## ZrFeRhGa in F-43m
BLYP results
cell volume: 248.7 Å³
number of formula units Z: 4